crystal	symmetry	method	result
Cs2SrCdCl6	Fm-3m	HSE06 hybrid DFT	unit cell volume 1319 Å³; number of formula units Z 4; volume per atom 32.98 Å³
Pb₅SnSe₆	P2/m	GFN1-xTB (tight binding)	volume of the unit cell (12 atoms) 303.8 Å³
InSbTe₃	P2₁/m	r2SCAN+rVV10	unit-cell volume 321.8 Å³; number of formula units Z 2
Zr₇Ta₈ReC₁₆	P1̄	DFT (PBEsol)	cell volume 369.9 Å³; number of formula units Z 1
Cs₂ZnSeSO₆	R3̄m	DFT (PBEsol)	conventional cell volume (hexagonal axes, Z = 6) 1108 Å³
La₂CoAlO₆	R3̄	HSE06 hybrid DFT	unit-cell volume (hexagonal axes) 324.4 Å³; number of atoms in the cell 30
YF₃	Cmcm	HSE06 hybrid DFT	unit cell volume 192.8 Å³; number of atoms in the cell 16
YScAlN3	P21	DFT (PBE)	cell volume 166.9 Å³; number of atoms in the cell 12